[r²SCAN] AlIrMnRh (F-43m, no. 216): Bader partial charge averaged over Mn sites = 0.93 e, Bader partial charge averaged over Rh sites = -1.11 e, Bader partial charge averaged over Ir sites = -1.92 e, Bader partial charge averaged over Al sites = 2.10 e
[r²SCAN] Co2ZnGe2 (Pmma): Bader partial charge averaged over Co sites = -0.10 e, Bader partial charge averaged over Zn sites = 0.21 e, Bader partial charge averaged over Ge sites = 0.00 e
[r²SCAN+rVV10] AgBr3Mg (P-31m, no. 162): Bader partial charge averaged over Ag sites = 0.45 e, Bader partial charge averaged over Mg sites = 1.71 e, Bader partial charge averaged over Br sites = -0.72 e
[r²SCAN] O6Ra3Sn2Sr (P-3m1, no. 164): Bader partial charge averaged over Ra sites = 1.57 e, Bader partial charge averaged over Sr sites = 1.57 e, Bader partial charge averaged over Sn sites = 1.14 e, Bader partial charge averaged over O sites = -1.43 e
[r²SCAN] Rb2W2O3(O2)4·3H2O (P-1, no. 2): Bader partial charge averaged over Rb sites = 0.91 e, Bader partial charge averaged over W sites = 3.02 e, Bader partial charge averaged over O sites = -0.83 e, Bader partial charge averaged over H sites = 0.63 e
[r²SCAN] BiCu4Sr (F-43m, no. 216): Bader partial charge averaged over Sr sites = 1.28 e, Bader partial charge averaged over Cu sites = -0.24 e, Bader partial charge averaged over Bi sites = -0.33 e
[r²SCAN+U+rVV10] Br8Fe3 (C2/m, no. 12): Bader partial charge averaged over Fe sites = 1.35 e, Bader partial charge averaged over Br sites = -0.51 e
[r²SCAN+rVV10] In2Te3 (indium(III) telluride) (P2_1/c, no. 14): Bader partial charge averaged over In sites = 0.79 e, Bader partial charge averaged over Te sites = -0.53 e
[r²SCAN] C15 Ir2Pu: Bader partial charge averaged over Pu sites = 1.41 e, Bader partial charge averaged over Ir sites = -0.70 e
[r²SCAN+rVV10] CSO3ClF3 (P21/c): Bader partial charge averaged over C sites = 2.55 e, Bader partial charge averaged over S sites = 3.41 e, Bader partial charge averaged over Cl sites = -0.16 e, Bader partial charge averaged over O sites = -1.27 e, Bader partial charge averaged over F sites = -0.66 e
[r²SCAN] NiScSi2Zr (C2/m, no. 12): Bader partial charge averaged over Sc sites = 1.55 e, Bader partial charge averaged over Zr sites = 1.35 e, Bader partial charge averaged over Ni sites = -0.86 e, Bader partial charge averaged over Si sites = -1.02 e
[r²SCAN] AgPbAsS3 (P21/c): Bader partial charge averaged over Ag sites = 0.43 e, Bader partial charge averaged over Pb sites = 1.11 e, Bader partial charge averaged over As sites = 0.80 e, Bader partial charge averaged over S sites = -0.78 e
[r²SCAN+rVV10] C10H24Cl3CuN (P-1, no. 2): Bader partial charge averaged over N sites = -1.02 e, Bader partial charge averaged over H sites = 0.05 e, Bader partial charge averaged over Cu sites = 0.95 e, Bader partial charge averaged over C sites = 0.07 e, Bader partial charge averaged over Cl sites = -0.59 e
[r²SCAN+rVV10] La4Se5Y (I4/m, no. 87): Bader partial charge averaged over La sites = 1.51 e, Bader partial charge averaged over Y sites = 1.76 e, Bader partial charge averaged over Se sites = -1.56 e
[r²SCAN] Lu4O26S4Te4 (P-1, no. 2): Bader partial charge averaged over Lu sites = 2.34 e, Bader partial charge averaged over Te sites = 2.43 e, Bader partial charge averaged over S sites = 4.14 e, Bader partial charge averaged over O sites = -1.37 e
[r²SCAN] In3Ir2NiY3 (P-62m, no. 189): Bader partial charge averaged over Y sites = 1.68 e, Bader partial charge averaged over Ni sites = -0.92 e, Bader partial charge averaged over Ir sites = -1.92 e, Bader partial charge averaged over In sites = -0.09 e
[r²SCAN+U+rVV10] Br6CuHgTl2 (C2/m, no. 12): Bader partial charge averaged over Tl sites = 0.72 e, Bader partial charge averaged over Cu sites = 0.79 e, Bader partial charge averaged over Hg sites = 0.70 e, Bader partial charge averaged over Br sites = -0.49 e
[r²SCAN] IrO6Pb2Sr (P2_1/c, no. 14): Bader partial charge averaged over Sr sites = 1.63 e, Bader partial charge averaged over Pb sites = 1.42 e, Bader partial charge averaged over Ir sites = 2.21 e, Bader partial charge averaged over O sites = -1.11 e
[r²SCAN] Ce4B2N5 (C2/m): Bader partial charge averaged over Ce sites = 1.79 e, Bader partial charge averaged over B sites = 1.19 e, Bader partial charge averaged over N sites = -1.91 e
[r²SCAN] BaGe4LaPt4 (Pm, no. 6): Bader partial charge averaged over Ba sites = 1.29 e, Bader partial charge averaged over La sites = 1.68 e, Bader partial charge averaged over Pt sites = -1.02 e, Bader partial charge averaged over Ge sites = 0.28 e
[r²SCAN] O23Rb6Si10 (P-62m, no. 189): Bader partial charge averaged over Rb sites = 0.90 e, Bader partial charge averaged over Si sites = 3.34 e, Bader partial charge averaged over O sites = -1.69 e
[r²SCAN+rVV10] Br2Cl6K3Nb (C2/m, no. 12): Bader partial charge averaged over K sites = 0.87 e, Bader partial charge averaged over Nb sites = 2.47 e, Bader partial charge averaged over Br sites = -0.82 e, Bader partial charge averaged over Cl sites = -0.57 e
[r²SCAN] In4Ir2Y3 (P-6, no. 174): Bader partial charge averaged over Y sites = 1.65 e, Bader partial charge averaged over Ir sites = -1.91 e, Bader partial charge averaged over In sites = -0.29 e
[r²SCAN] B2EuGa2O7 (C2, no. 5): Bader partial charge averaged over Eu sites = 1.67 e, Bader partial charge averaged over Ga sites = 2.00 e, Bader partial charge averaged over B sites = 2.42 e, Bader partial charge averaged over O sites = -1.50 e
[r²SCAN] Ag3Pd4Pt (C2/m, no. 12): Bader partial charge averaged over Pd sites = -0.05 e, Bader partial charge averaged over Pt sites = -0.33 e, Bader partial charge averaged over Ag sites = 0.18 e
[r²SCAN] Sc4CoGa12 (Im-3m): Bader partial charge averaged over Sc sites = 1.46 e, Bader partial charge averaged over Co sites = -0.59 e, Bader partial charge averaged over Ga sites = -0.44 e
[r²SCAN+U] CoMgO6Te (P312, no. 149): Bader partial charge averaged over Mg sites = 1.79 e, Bader partial charge averaged over Co sites = 1.71 e, Bader partial charge averaged over Te sites = 3.44 e, Bader partial charge averaged over O sites = -1.16 e
[r²SCAN+rVV10] C5HN9O4 (P2_1/c, no. 14): Bader partial charge averaged over C sites = 0.88 e, Bader partial charge averaged over H sites = 0.56 e, Bader partial charge averaged over O sites = -0.46 e, Bader partial charge averaged over N sites = -0.35 e
[r²SCAN] In3La2Sn (Pmm2, no. 25): Bader partial charge averaged over La sites = 1.39 e, Bader partial charge averaged over In sites = -0.62 e, Bader partial charge averaged over Sn sites = -0.92 e
[r²SCAN] Rb5NpO6 (C2/m): Bader partial charge averaged over Rb sites = 0.83 e, Bader partial charge averaged over Np sites = 2.86 e, Bader partial charge averaged over O sites = -1.17 e
[r²SCAN] RhSnU (P-62m, no. 189): Bader partial charge averaged over U sites = 1.42 e, Bader partial charge averaged over Rh sites = -1.28 e, Bader partial charge averaged over Sn sites = -0.13 e
[r²SCAN] Ir6Ni5W (Immm, no. 71): Bader partial charge averaged over W sites = 1.30 e, Bader partial charge averaged over Ni sites = 0.26 e, Bader partial charge averaged over Ir sites = -0.43 e